Simulation summary

Task: estimate the DFT-r2SCAN result for GeMoO₄ (#12).
Answer: B_0 257 GPa